| formula | symmetry | theory | result |
|---|---|---|---|
| BiSbTe3 | R3m | r2SCAN+rVV10 | rms displacement at 298 K (Bi, c) 0.142 Å; rms displacement at 298 K (Bi, perpendicular to c) 0.118 Å; rms displacement at 298 K (Sb, c) 0.140 Å; rms displacement at 298 K (Sb, perpendicular to c) 0.122 Å; rms displacement at 298 K (Te, c) 0.116 Å; rms displacement at 298 K (Te, perpendicular to c) 0.113 Å |
| NaBa3PaO6 | R-3c | r²SCAN | rms displacement at 298 K (Na, c) 0.093 Å; rms displacement at 298 K (Na, perpendicular to c) 0.148 Å; rms displacement at 298 K (Ba, c) 0.089 Å; rms displacement at 298 K (Ba, perpendicular to c) 0.091 Å; rms displacement at 298 K (Pa, c) 0.068 Å; rms displacement at 298 K (Pa, perpendicular to c) 0.070 Å |
| Ag2HgSnS4 | I-42m | r2SCAN+rVV10 | rms displacement at 298 K (Ag, c) 0.224 Å; rms displacement at 298 K (Ag, perpendicular to c) 0.234 Å; rms displacement at 298 K (Hg, c) 0.215 Å; rms displacement at 298 K (Hg, perpendicular to c) 0.179 Å; rms displacement at 298 K (Sn, c) 0.128 Å; rms displacement at 298 K (Sn, perpendicular to c) 0.113 Å |
| hexagonal elpasolite Cs2NaCrF6 | - | r2SCAN+U | rms displacement at 298 K (F, c) 0.128 Å; rms displacement at 298 K (F, perpendicular to c) 0.127 Å |